First-principles data

Calculations on Pd2P [Fm-3m] with PBEsol+DMFT yield an electronic specific heat coefficient C<sub>el</sub>/T of 4.488 mJ/(mol K²).
Calculations on RuN2 [Pnnm] with PBEsol+DMFT yield an electronic specific heat coefficient C<sub>el</sub>/T of 4.059 mJ/(mol K²).
Calculations on GeNi<sub>3</sub>S<sub>2</sub>Se<sub>2</sub> [No. 5] with r2SCAN meta-GGA yield a lattice vibrational entropy at 50 K of 30.4 J/(mol K), a lattice vibrational entropy at 100 K of 88.0 J/(mol K), a lattice vibrational entropy at 200 K of 187.2 J/(mol K), a lattice vibrational entropy at 298 K of 256.8 J/(mol K), a lattice vibrational entropy at 600 K of 390.4 J/(mol K) and a lattice vibrational entropy at 1000 K of 491.2 J/(mol K).
With r2SCAN meta-GGA, we obtain for CaGa<sub>2</sub>In [No. 123] an energy above hull (E<sub>hull</sub>) of 169 meV/atom, an E<sub>coh</sub> of 2.86 eV/atom, a DOS at the Fermi level of 0.38 per eV per atom, a Sommerfeld constant without mass enhancement of 3.56 mJ/(mol K²) and a mass per unit volume of 5.61 g/cm3.
With r2SCAN meta-GGA, we obtain for Se<sub>4</sub>TiV<sub>2</sub> [No. 12] a lattice vibrational entropy at 50 K of 18.2 J/(mol K), a lattice vibrational entropy at 100 K of 70.0 J/(mol K), a lattice vibrational entropy at 200 K of 162.4 J/(mol K), a lattice vibrational entropy at 298 K of 225.4 J/(mol K), a lattice vibrational entropy at 600 K of 343.7 J/(mol K) and a lattice vibrational entropy at 1000 K of 431.9 J/(mol K).
With r2SCAN meta-GGA, we obtain for AuNi<sub>4</sub>Yb [No. 216] an energy above hull (E<sub>hull</sub>) of 67 meV/atom, an E<sub>coh</sub> of 4.26 eV/atom, a DOS at the Fermi level of 1.56 per eV per atom, a Sommerfeld constant without mass enhancement of 22.02 mJ/(mol K²), a mass per unit volume of 12.28 g/cm3 and a DFT+SOC formation energy of -0.276 eV/atom.
Calculations on BCaNi<sub>4</sub> [No. 191] with r2SCAN meta-GGA yield an energy above hull (E<sub>hull</sub>) of 0.0 meV/atom, an E<sub>coh</sub> of 4.76 eV/atom, a DOS at the Fermi level of 0.52 per eV per atom, a Sommerfeld constant without mass enhancement of 7.32 mJ/(mol K²) and a mass per unit volume of 6.48 g/cm3.
Calculations on Nb3CN2 [Amm2] with PBEsol+DMFT yield an electronic specific heat coefficient C<sub>el</sub>/T of 3.486 mJ/(mol K²).
Calculations on LuO<sub>2</sub>Sc [No. 166] with r2SCAN meta-GGA yield an energy above hull (E<sub>hull</sub>) of 79 meV/atom, an E<sub>coh</sub> of 6.65 eV/atom, a DOS at the Fermi level of 0.18 per eV per atom, a Sommerfeld constant without mass enhancement of 1.68 mJ/(mol K²) and a mass per unit volume of 6.60 g/cm3.
Calculations on Co<sub>5</sub>Si<sub>4</sub>W [No. 123] with PBEsol+DMFT yield an electronic specific heat coefficient C<sub>el</sub>/T of 38.83 mJ/(mol K²).
With r2SCAN meta-GGA, we obtain for PdPt<sub>4</sub>Sn<sub>3</sub>Sr<sub>2</sub> [No. 115] an energy above hull (E<sub>hull</sub>) of 65 meV/atom, an E<sub>coh</sub> of 4.78 eV/atom, a DOS at the Fermi level of 0.50 per eV per atom, a Sommerfeld constant without mass enhancement of 11.7 mJ/(mol K²), a mass per unit volume of 10.62 g/cm3 and a DFT+SOC formation energy of -0.735 eV/atom.
Calculations on La<sub>2</sub>MoO<sub>6</sub> [No. 14] with r2SCAN meta-GGA yield a heat capacity C<sub>v</sub> at 50 K of 39.6 J/(mol K), a heat capacity C<sub>v</sub> at 100 K of 84.6 J/(mol K), a heat capacity C<sub>v</sub> at 200 K of 145.8 J/(mol K), a heat capacity C<sub>v</sub> at 298 K of 178.2 J/(mol K), a heat capacity C<sub>v</sub> at 600 K of 210.6 J/(mol K) and a heat capacity C<sub>v</sub> at 1000 K of 218.7 J/(mol K).
With r2SCAN meta-GGA, we obtain for HfBe [Cmcm] an energy above hull (E<sub>hull</sub>) of 45 meV/atom, an E<sub>coh</sub> of 5.19 eV/atom, a DOS at the Fermi level of 0.84 per eV per atom, a Sommerfeld constant without mass enhancement of 3.98 mJ/(mol K²), a mass per unit volume of 10.04 g/cm3 and a DFT+SOC formation energy of -0.110 eV/atom.
With PBEsol+DMFT, we obtain for CrNi<sub>6</sub>Pd [No. 123] an electronic specific heat coefficient C<sub>el</sub>/T of 49.264 mJ/(mol K²).
With r2SCAN meta-GGA, we obtain for Ag<sub>3</sub>MgZn<sub>2</sub> [No. 123] an energy above hull (E<sub>hull</sub>) of 13 meV/atom, an E<sub>coh</sub> of 2.31 eV/atom, a DOS at the Fermi level of 0.25 per eV per atom, a Sommerfeld constant without mass enhancement of 3.54 mJ/(mol K²) and a mass per unit volume of 8.12 g/cm3.
With r2SCAN meta-GGA, we obtain for Mo<sub>7</sub>Nb [No. 123] an energy above hull (E<sub>hull</sub>) of 0.0 meV/atom, an E<sub>coh</sub> of 5.78 eV/atom, a DOS at the Fermi level of 0.44 per eV per atom, a Sommerfeld constant without mass enhancement of 8.24 mJ/(mol K²) and a mass per unit volume of 9.98 g/cm3.
With r2SCAN meta-GGA, we obtain for Bi<sub>2</sub>Li<sub>3</sub>Pm [No. 164] (remark: 4f levels left out) an energy above hull (E<sub>hull</sub>) of 0.0 meV/atom, a DOS at the Fermi level of 0.03 per eV per atom, a Sommerfeld constant without mass enhancement of 0.36 mJ/(mol K²), a mass per unit volume of 6.88 g/cm3 and a DFT+SOC formation energy of -0.816 eV/atom.
Calculations on SbSe2 [C2/m] with r2SCAN+rVV10, harmonic yield an upper-to-lower edge frequency ratio of the lowest phonon band gap (r2SCAN, 1 if no gap) of 1.11, a ZPVE (r²SCAN) of 22.7 meV/atom and a phonon entropy at 298 K calculated with r2SCAN of 127.2 J/(mol K).
Calculations on the (110) surface plane of MgPd<sub>2</sub>Sc<sub>3</sub> [No. 123] (7.1 Å slab) with PBEsol+DMFT yield an electronic specific heat coefficient C<sub>el</sub>/T of 14.844 mJ/(mol K²).
With r2SCAN meta-GGA, we obtain for PaCr2B6 [Immm] an energy above hull (E<sub>hull</sub>) of 0.0 meV/atom, an E<sub>coh</sub> of 6.22 eV/atom, a DOS at the Fermi level of 0.44 per eV per atom, a Sommerfeld constant without mass enhancement of 9.27 mJ/(mol K²), a mass per unit volume of 8.15 g/cm3 and a DFT+SOC formation energy of -0.608 eV/atom.
With DFT (PBEsol), we obtain for BaCaS2 [R-3m] a lowest zone-center optical phonon frequency (negative if imaginary) of 107.6 1/cm, a mean coefficient of linear thermal expansion at T = 300 K of 13.52 ppm/K, a CTE perpendicular to c at 300 K of 13.94 ppm/K, a linear thermal expansivity along c at 300 K of 12.69 ppm/K, a Grüneisen constant γ at 300 K of 1.460 and a constant-pressure heat capacity at 300 K of 96.08 J/(mol K).
With r2SCAN+rVV10, we obtain for glassy Ge<sub>34</sub>Si<sub>31</sub>Se<sub>35</sub> (remark: a learned potential made the glass) a phonon entropy S<sub>ph</sub> (T = 300 K) of 3.88 k_B per atom and a zero-point vibrational energy of 38.8 meV/atom.
Calculations on Ni<sub>13</sub>In<sub>9</sub> with iron occupying 6 out of 13 nickel sites and aluminum occupying 4 out of 9 indium sites with r2SCAN meta-GGA (remark: it fails the test of stability) yield a relative volume change upon formation from the pure elements of -9.46 %, a formation enthalpy ΔH<sub>f</sub> of -0.1575 eV/atom and an energy relative to competing phases of 0.1658 eV/atom.
With PBEsol+DMFT, we obtain for Mg4RhAu [Cmmm] an electronic specific heat coefficient C<sub>el</sub>/T of 5.412 mJ/(mol K²).
Calculations on AlPd<sub>9</sub>Ta<sub>2</sub> [No. 123] with r2SCAN meta-GGA yield an energy above hull (E<sub>hull</sub>) of 49 meV/atom, an E<sub>coh</sub> of 5.20 eV/atom, a DOS at the Fermi level of 0.63 per eV per atom, a Sommerfeld constant without mass enhancement of 17.8 mJ/(mol K²), a mass per unit volume of 12.42 g/cm3 and a DFT+SOC formation energy of -0.507 eV/atom.
Calculations on AlAuNb<sub>2</sub> [No. 139] with r2SCAN meta-GGA yield an energy above hull (E<sub>hull</sub>) of 0.0 meV/atom, an E<sub>coh</sub> of 5.33 eV/atom, a DOS at the Fermi level of 0.66 per eV per atom, a Sommerfeld constant without mass enhancement of 6.24 mJ/(mol K²), a mass per unit volume of 10.12 g/cm3 and a DFT+SOC formation energy of -0.383 eV/atom.
Calculations on Co<sub>3</sub>Ga<sub>2</sub>Mn<sub>3</sub> [No. 47] with r2SCAN, harmonic, at constant volume yield a molar heat capacity at constant volume at 298 K (harmonic, r²SCAN) of 184.8 J/(mol K).
With r2SCAN meta-GGA, we obtain for B<sub>10</sub>RhY<sub>2</sub> [No. 55] an energy above hull (E<sub>hull</sub>) of 0.0 meV/atom, an E<sub>coh</sub> of 6.40 eV/atom, a DOS at the Fermi level of 0.15 per eV per atom, a Sommerfeld constant without mass enhancement of 4.7 mJ/(mol K²) and a mass per unit volume of 4.86 g/cm3.
With r2SCAN meta-GGA, we obtain for La<sub>6</sub>PtRh<sub>2</sub>Ru [No. 146] an energy above hull (E<sub>hull</sub>) of 44 meV/atom, an E<sub>coh</sub> of 5.31 eV/atom, a DOS at the Fermi level of 0.49 per eV per atom, a Sommerfeld constant without mass enhancement of 11.5 mJ/(mol K²), a mass per unit volume of 7.45 g/cm3 and a DFT+SOC formation energy of -0.651 eV/atom.
With r2SCAN+rVV10, we obtain for PtS<sub>2</sub>Se<sub>4</sub>Ta<sub>2</sub> [No. 12] an energy above hull (E<sub>hull</sub>) of 13 meV/atom, an E<sub>coh</sub> of 5.27 eV/atom, a DOS at the Fermi level of 0.13 per eV per atom, a Sommerfeld constant without mass enhancement of 2.70 mJ/(mol K²), a mass per unit volume of 8.15 g/cm3 and a DFT+SOC formation energy of -0.846 eV/atom.
With PBEsol+DMFT, we obtain for the (001) surface plane of AuNbPt [No. 63] (4.6 Å slab) an electronic specific heat coefficient C<sub>el</sub>/T of 7.296 mJ/(mol K²).
Calculations on Ca<sub>3</sub>Pd<sub>8</sub>Y [No. 160] with r2SCAN meta-GGA yield an energy above hull (E<sub>hull</sub>) of 29 meV/atom, an E<sub>coh</sub> of 4.33 eV/atom, a DOS at the Fermi level of 0.68 per eV per atom, a Sommerfeld constant without mass enhancement of 19.1 mJ/(mol K²) and a mass per unit volume of 7.82 g/cm3.